DFT results

monoclinic chromium(II) fluoride [P2_1/c] by r2SCAN0 (remark: other calculations of this phase find no net moment) => magnetic moment 4.00 μB/formula unit
monoclinic manganese(II) iodide [C2/m] by rVV10 => magnetic moment 0.00 μB/formula unit
rhombohedral TiGa3O6 [R3] by r2SCAN (remark: another spin order may be lower) => magnetic moment 0.98 μB/formula unit
AgIr2O5 [P2/m] by r2SCAN => magnetic moment 0.00 μB/formula unit
orthorhombic nickel sulfate [Cmcm] by HSE06 => magnetic moment 0.00 μB/formula unit
rhombohedral Lu3O2NSe [R3m] by r2SCAN => magnetic moment 0.00 μB/formula unit
monoclinic Cs4ZnBeSn2Te8 [Cc] by r2SCAN => magnetic moment 0.00 μB/formula unit
Na2InNiF8 [P2/m] by MS1 (remark: another spin order may be lower) => magnetic moment 1.00 μB/formula unit
triclinic Hg4H2ClF2 [P-1] by r2SCAN+rVV10 => magnetic moment 0.00 μB/formula unit
tetragonal LiFeSnO4 [I-4m2] by PBE+U => magnetic moment 0.00 μB/formula unit
orthorhombic Zn2PN3 [Cmc2_1] by HSE06 => magnetic moment 0.00 μB/formula unit
cubic Y6Cu23 [Fm-3m] by r2SCAN => magnetic moment 0.00 μB/formula unit
orthorhombic Fe2CoPtNi4 [Pmmm] by optB88-vdW (remark: another spin order may be lower) => magnetic moment 10.09 μB/formula unit
Li2BeSbH [P3m1] by HSE06 => magnetic moment 0.00 μB/formula unit
trigonal ReSnS2Se2 [P-3m1] by vdW-DF (remark: another spin order may be lower) => magnetic moment 0.91 μB/formula unit
orthorhombic BaMgSi [Cmc2_1] by r2SCAN => magnetic moment 0.00 μB/formula unit
BaMn2B2O6 [I4/mcm] by r2SCAN => magnetic moment 0.00 μB/formula unit
tetragonal LiNdCl4 [I4_1/a] by r2SCAN+rVV10 (remark: 4f moments left out) => magnetic moment 0.00 μB/formula unit
tetragonal PdNi2In [P4/mmm] by r2SCAN (remark: another spin order may be lower) => magnetic moment 0.85 μB/formula unit
monoclinic La2Al2Pb3 [C2/m] by r2SCAN => magnetic moment 0.00 μB/formula unit
monoclinic Ba2CuTeO6 [C2/m] by r2SCANh (remark: in its own antiferromagnetic order) => magnetic moment 0.00 μB/formula unit
cubic Gd3Co3C [Fd-3m] by PBE+U (remark: another spin order may be lower) => magnetic moment 18.56 μB/formula unit
SrLu2Mn2O7 [C2/m] by r2SCAN (remark: another spin order may be lower) => magnetic moment 8.00 μB/formula unit
orthorhombic BaAg2VS4 [I222] by r2SCAN => magnetic moment 1.01 μB/formula unit
tetragonal Rb3TiF6 [I4/mmm] by r2SCAN+U (remark: the magnetic order is undecided) => magnetic moment 1.0 μB/formula unit
cubic NaMoIn2F6 [Fm-3m] by HISS (remark: another spin order may be lower) => magnetic moment 3.0 μB/formula unit
Pt2SnSi [P21/m] by r2SCAN => magnetic moment 0.00 μB/formula unit
rhombohedral Ag4Sn7Se16 [R-3m] by r2SCAN+rVV10 => magnetic moment 0.00 μB/formula unit
ZnCr2Se4 [Fd-3m] by BEEF-vdW => magnetic moment 6.00 μB/formula unit
orthorhombic ThHf2N4 [Cmcm] by r2SCANh => magnetic moment 0.00 μB/formula unit
trigonal Fe2Al [P-3m1] by r2SCAN => magnetic moment 4.77 μB/formula unit
Rb2SnIrO6 [Fm-3m] by HSE06 => magnetic moment 0.00 μB/formula unit